Computed values

At the r²SCAN level, monoclinic RuSc4Sb (P2_1/m, #11) shows a formation energy relative to the convex hull of 68 meV atom⁻¹, an atomisation energy per atom of 4.79 eV per atom, a total DOS at the Fermi energy of 0.57 per eV per atom, a γ_band of 8.04 mJ/(mol K²), a ρ of 5.25 g/cm^3 and a formation energy per atom including spin-orbit coupling of -0.633 eV per atom.